Calculated properties

According to r2SCAN+rVV10, C7H6N4NiS2 (P21/c) has a cell volume V of 1049 Å³ and a number of atoms in the cell of 80.